| crystal | space group | case | method | result |
|---|---|---|---|---|
| tetragonal Ti2Sb | P4/nmm, #129 | antimony-121 Mössbauer spectra | r2SCAN | isomer shift against InSb (Sb) 2.38 mm/s; quadrupole coupling (Sb) 1.54 mm/s; field gradient Vzz (Sb) -3.50 ×10²¹ V/m²; field gradient's asymmetry (Sb) 0.00 |
| monoclinic MnSb2O6Te | C2/c, #15 | antimony-121 Mössbauer spectra | r2SCAN | isomer shift against InSb (Sb) -5.58 mm/s; quadrupole coupling (Sb) 15.41 mm/s; field gradient Vzz (Sb) -35.1 ×10²¹ V/m²; field gradient's asymmetry (Sb) 0.11 |
| orthorhombic TlZnSb | Pnma, #62 | antimony-121 Mössbauer spectra | r²SCAN+rVV10 | isomer shift against InSb (Sb) -0.13 mm/s; quadrupole coupling (Sb) 0.45 mm/s; field gradient Vzz (Sb) -1.03 ×10²¹ V/m²; field gradient's asymmetry (Sb) 0.37 |
| tetragonal AgCuSrSb2 | I-4m2, #119 | antimony-121 Mössbauer spectra | r²SCAN+rVV10 | isomer shift against InSb (Sb) 0.32 mm/s; quadrupole coupling (Sb) -11.69 mm/s; field gradient Vzz (Sb) 26.7 ×10²¹ V/m²; field gradient's asymmetry (Sb) 0.04 |
| hexagonal Sc6Sb2P | P-62m, #189 | antimony-121 Mössbauer spectra | r2SCAN | isomer shift against InSb (Sb) 1.96 mm/s; quadrupole coupling (Sb) 0.46 mm/s; field gradient Vzz (Sb) -1.04 ×10²¹ V/m²; field gradient's asymmetry (Sb) 0.28 |
| tetragonal BiPdSb | P4/nmm, #129 | antimony-121 Mössbauer spectra | r²SCAN+rVV10 | isomer shift against InSb (Sb) -2.55 mm/s; quadrupole coupling (Sb) 3.06 mm/s; field gradient Vzz (Sb) -6.97 ×10²¹ V/m²; field gradient's asymmetry (Sb) 0.00 |
| orthorhombic BiAu4Sb | Amm2, #38 | antimony-121 Mössbauer spectra | r2SCAN | isomer shift against InSb (Sb) -1.99 mm/s; quadrupole coupling (Sb) -2.42 mm/s; field gradient Vzz (Sb) 5.51 ×10²¹ V/m²; field gradient's asymmetry (Sb) 0.63 |
| RaSb2F12 | C2 | 121Sb Mössbauer spectrum | r²SCAN+rVV10 | isomer shift against InSb (Sb) 9.76 mm/s; quadrupole coupling (Sb) -0.96 mm/s; field gradient Vzz (Sb) 2.19 ×10²¹ V/m²; field gradient's asymmetry (Sb) 0.78 |
| tetragonal Au2ScSb | P4/mmm, #123 | antimony-121 Mössbauer spectra | r2SCAN | isomer shift against InSb (Sb) -0.83 mm/s; quadrupole coupling (Sb) -18.45 mm/s; field gradient Vzz (Sb) 42.1 ×10²¹ V/m²; field gradient's asymmetry (Sb) 0.00 |
| hexagonal RhLaSb | P6_3/mmc, #194 | antimony-121 Mössbauer spectra | r²SCAN+rVV10 | isomer shift against InSb (Sb) 1.89 mm/s; quadrupole coupling (Sb) 0.33 mm/s |
| cubic Ni3Sb4O6F6 | I-43m, #217 | antimony-121 Mössbauer spectra | r2SCAN | isomer shift against InSb (Sb) -4.70 mm/s; quadrupole coupling (Sb) 17.08 mm/s; field gradient Vzz (Sb) -39.0 ×10²¹ V/m²; field gradient's asymmetry (Sb) 0.00 |
| orthorhombic Pd5Mg6Sb | Immm, #71 | antimony-121 Mössbauer spectra | r2SCAN | isomer shift against InSb (Sb) -0.33 mm/s; quadrupole coupling (Sb) -3.36 mm/s; field gradient Vzz (Sb) 7.66 ×10²¹ V/m²; field gradient's asymmetry (Sb) 0.47 |
| orthorhombic Zr6Sb2As | Amm2, #38 | antimony-121 Mössbauer spectra | r2SCAN | isomer shift against InSb (Sb) 2.30 mm/s; quadrupole coupling (Sb) -1.07 mm/s; field gradient Vzz (Sb) 2.43 ×10²¹ V/m²; field gradient's asymmetry (Sb) 0.24 |
| Sc3Ag3Sb4 | I-43d | 121Sb Mössbauer spectrum | r2SCAN | isomer shift against InSb (Sb) 0.29 mm/s; quadrupole coupling (Sb) 6.03 mm/s; field gradient Vzz (Sb) -13.7 ×10²¹ V/m²; field gradient's asymmetry (Sb) 0.00 |
| ZrZnSb2 | P4/mmm | 121Sb Mössbauer spectrum | r2SCAN | isomer shift against InSb (Sb) -0.82 mm/s; quadrupole coupling (Sb) -9.18 mm/s; field gradient Vzz (Sb) 20.9 ×10²¹ V/m²; field gradient's asymmetry (Sb) 0.00 |
| Y2RhSb | P21/m | 121Sb Mössbauer spectrum | r2SCAN | isomer shift against InSb (Sb) 1.57 mm/s; quadrupole coupling (Sb) 1.42 mm/s; field gradient Vzz (Sb) -3.24 ×10²¹ V/m²; field gradient's asymmetry (Sb) 0.04 |
| monoclinic Y6SbTe3S2 | C2/m, #12 | antimony-121 Mössbauer spectra | r²SCAN+rVV10 | isomer shift against InSb (Sb) 1.71 mm/s; quadrupole coupling (Sb) 0.28 mm/s; field gradient Vzz (Sb) -0.64 ×10²¹ V/m²; field gradient's asymmetry (Sb) 0.41 |
| monoclinic InSbS3 | C2/m, #12 | antimony-121 Mössbauer spectra | r²SCAN+rVV10 | isomer shift against InSb (Sb) -6.77 mm/s; quadrupole coupling (Sb) 5.23 mm/s; field gradient Vzz (Sb) -11.9 ×10²¹ V/m²; field gradient's asymmetry (Sb) 0.06 |
| MnPtSbO6 | Pc | 121Sb Mössbauer spectrum | r2SCAN | isomer shift against InSb (Sb) 7.04 mm/s; quadrupole coupling (Sb) -2.60 mm/s; field gradient Vzz (Sb) 5.93 ×10²¹ V/m²; field gradient's asymmetry (Sb) 0.87 |
| cubic InAg4Sb | F-43m, #216 | antimony-121 Mössbauer spectra | r2SCAN | isomer shift against InSb (Sb) -3.80 mm/s; quadrupole coupling (Sb) 0.00 mm/s |
| monoclinic Bi2La6SbSe3 | C2/m, #12 | antimony-121 Mössbauer spectra | r²SCAN+rVV10 | isomer shift against InSb (Sb) 1.20 mm/s; quadrupole coupling (Sb) -0.80 mm/s; field gradient Vzz (Sb) 1.83 ×10²¹ V/m²; field gradient's asymmetry (Sb) 0.15 |
| CaHfSb2 | R-3m | 121Sb Mössbauer spectrum | r²SCAN+rVV10 | isomer shift against InSb (Sb) 1.35 mm/s; quadrupole coupling (Sb) 1.35 mm/s; field gradient Vzz (Sb) -3.09 ×10²¹ V/m²; field gradient's asymmetry (Sb) 0.00 |
| cubic ZnLiSb | F-43m, #216 | antimony-121 Mössbauer spectra | r2SCAN | isomer shift against InSb (Sb) 1.51 mm/s; quadrupole coupling (Sb) 0.00 mm/s |
| Sc8Ge3SbTe4 | R-3m | 121Sb Mössbauer spectrum | r2SCAN | isomer shift against InSb (Sb) 1.42 mm/s; quadrupole coupling (Sb) -0.07 mm/s |